Calculated properties

Formula, Symmetry, Method, Colour parameter L*, a* value, b* coordinate in CIELAB colour space, CIELAB chroma
SrPdSn, P-62m, DFT-r2SCAN, 77, -2, 9, 9
Ga4InZn2, "Immm, #71", DFT-r2SCAN, 94, 0.00, 0.00, 0.00
PrScGe, I4/mmm, DFT-r2SCAN, 74, 3, 1, 3
NbWIr6, P4/mmm, DFT-r2SCAN, 84, -1, -1, 1
ordered MgRh2Sn0.5Ge0.5, "P4/mmm, #123", DFT-r2SCAN, 75, -4, 5, 6
Nb2Te, "C2/m, #12", DFT-r2SCAN, 77, 0.00, 2, 2
L21 AlPd2Ti, -, DFT-r2SCAN, 74, -7, 5, 9
Ga3La3Pd2, "P-62m, #189", DFT-r2SCAN, 80, 3, 5, 6